r2SCAN+rVV10 run on La6NiSn2 in Fm-3m finished: unit cell volume (36 atoms) = 1095 Å³, volume per atom = 30.41 Å³
hybrid DFT (HSE06) run on CTGS in P321 finished: cell volume (Z = 1) = 285.2 Å³
rev-vdW-DF2 run on LaZr3 in Pmm2 finished: volume of the unit cell = 102.9 Å³, number of atoms in the cell = 4
DFT-LDA run on CoHfSi2Zr in I-4m2 finished: cell volume = 157.7 Å³, number of atoms in the cell = 10, volume per atom = 15.77 Å³
DFT (r2SCAN) run on CaCdSSe in P3m1 finished: volume of the conventional unit cell (Z = 1) = 113.5 Å³, volume per atom = 28.38 Å³
B1WC run on calcium selenide in P63/mmc finished: volume of the unit cell (4 atoms) = 102.9 Å³
PBE+D3 run on AlAs3Ga2 in Imm2 finished: unit cell volume (12 atoms) = 279.2 Å³
hybrid DFT (HSE06) run on HfMoNb4 in Amm2 finished: unit cell volume = 217.0 Å³, number of formula units Z = 2
DFT (r2SCAN) run on CoCrPt2 in I4/mmm finished: conventional cell volume (8 atoms) = 110.9 Å³, volume per atom = 13.86 Å³
DFT (r2SCAN) run on MgSiP2 in P-4m2 finished: volume of the conventional unit cell (4 atoms) = 83.08 Å³
DFT (r2SCAN) run on HfO3Zn in R-3 finished: cell volume (hexagonal axes) = 345.9 Å³, number of atoms in the cell = 30
DFT (r2SCAN) run on Ge5Ti6 in Ibam finished: unit-cell volume (44 atoms) = 698.3 Å³
PET-OMat-S (machine-learned potential) run on Al4Co5Cu in P4/mmm finished: unit-cell volume (10 atoms) = 115.2 Å³, volume per atom = 11.52 Å³
r2SCAN+U run on F7Mn2W in C2 finished: unit cell volume = 542.0 Å³, number of formula units Z = 4
DFT (r2SCAN) run on B2Y5 in P-6m2 finished: unit cell volume = 165.8 Å³, number of formula units Z = 1
DFT (PBE) run on Au2Bi2SbSn in Pmm2 finished: unit-cell volume = 341.5 Å³, number of formula units Z = 2, volume per atom = 28.46 Å³
DFT (r2SCAN) run on Co11Ge5Mn4 in R-3m finished: volume of the conventional unit cell (hexagonal axes) = 691.2 Å³, number of formula units Z = 3
DFT (r2SCAN) run on DyO2Rb in R-3m finished: unit cell volume (hexagonal axes) = 204.7 Å³, number of atoms in the cell = 12
r2SCAN+rVV10 run on AlO6RbTi2 in Immm finished: cell volume (Z = 4) = 531.2 Å³
r2SCAN+rVV10 run on InSbTe3 in P21/m finished: volume of the conventional unit cell = 321.6 Å³, number of atoms in the cell = 10
DFT (r2SCAN) run on silver aluminum sulfide in P3m1 finished: volume of the unit cell (4 atoms) = 73.40 Å³
SevenNet-0 (machine-learned potential) run on Mo2CoNiP2 in P-62m finished: cell volume V (Z = 3) = 220.2 Å³
optB88-vdW run on Mg3Sr in Fm-3m finished: conventional cell volume = 448.4 Å³, number of formula units Z = 4
rSCAN run on AlIn2Sb3 in I-4m2 finished: volume of the conventional unit cell (Z = 2) = 398.6 Å³